First-principles data

GeLa₄Te₃ (space group Cmmm) was studied in r²SCAN, where its formation energy per atom equals -1.7 eV per atom.

Li3Fe2O5 (space group Cm) (double counting: following, bands: pbesol, kelvin: 600) was studied in PBEsol+DMFT at 600 K, where its minimum of the magnetic-ion character at the VBM and at the CBM (DMFT, 0 if gapless or if the gap is set by a wide band) equals 0.00 %.

a cubic La (100) contact to cubic CaSe (100) was studied in r2SCAN+rVV10 with HSE06 band edges (remark: this method failed a lab check: a barrier's change between two metals on one substrate), where its Schottky barrier to the conduction band equals 0.24 eV and its Schottky barrier to the valence band equals 2.60 eV.

As measured, unstrained SiO2 (tridymite) has a refractive index of 1.47 (at 589 nm). As measured, unstrained SiO2 (α-quartz, P3121) has an exciton binding energy of 0.6 eV (single crystal, approximate, absorption edge minus first exciton peak). Within G0W0+BSE, β-cristobalite SiO2 (space group I-42d) (+4.5% shear strain between [110] and [001]) is found to have an exciton binding energy (lowest direct state) of 1.374 eV and a refractive index n at 589 nm with electron-hole interaction of 1.502.

Within r2SCAN+rVV10, BrCl₃PdRb₂ (space group Amm2) is found to have an E_above_hull of 1 meV per atom, a cohesive energy (E_coh) of 3.23 eV per atom and a crystal density of 3.40 g/cc.

WMoF6 (space group R-3) was studied in r2SCAN+U+rVV10, where its elastic shear modulus equals 17 GPa and its modulus of elasticity equals 44 GPa.

CuFeTeO6 (space group P42nm) was studied in r2SCAN+U and HSE06 (remark: signs depend on the cell's orientation), where its e15 component of the piezoelectric stress tensor equals -0.22 C m⁻², its e31 component of the piezoelectric stress tensor equals 0.01 C m⁻² and its e33 component of the piezoelectric stress tensor equals 0.13 C m⁻².

Within PET-OMAD-S (machine-learned potential), CdPbSe₂ (space group Pmc2₁) is found to have a lowest zone-center optical phonon frequency (negative if imaginary) of 14.34 cm^-1.